Simulation summary

| crystal | symmetry | method | result |
|---|---|---|---|
| Ti3Au4N2 | P-3m1 | PBEsol | conventional cell volume 122.9 Å³; number of atoms in the cell 9; volume per atom 13.65 Å³ |
| Ba2CuSe3 | P-6, No. 174 | PBEsol | cell volume V (6 atoms) 227.7 Å³; volume per atom 37.96 Å³ |